Q: What does r2SCAN give for BaC₆ (P6₃/mmc, no. 194)?
A: The ε2^inter(3 eV) is 2.0 and the ε2^inter(5 eV) is 1.9.

Task: estimate the r²SCAN+rVV10 result for NaSnSb (P63mc).
Answer: ε2^inter(3 eV) 21 and ε2^inter(5 eV) 9.1

Task: estimate the r2SCAN result for La₅YAl₆ (Immm, no. 71).
Answer: ε2^inter(3 eV) 13 and ε2^inter(5 eV) 4.8

Task: estimate the r2SCAN result for CuAuSb (F4̄3m, no. 216).
Answer: ε2^inter(0.5 eV) 16, ε2^inter(0.75 eV) 18, ε2^inter(1 eV) 8.7, ε2^inter(1.25 eV) 22, ε2^inter(1.5 eV) 19 and ε2^inter(2 eV) 30